Simulation summary

Task: estimate the r2SCAN+rVV10 result for Bi4O5S in P21, #4.
Answer: conventional cell volume 356.6 Å³ and number of formula units Z 2

Task: estimate the r2SCAN+rVV10 result for PbLa3Sb4Se4S8 in P1, #1.
Answer: unit cell volume (Z = 1) 513.0 Å³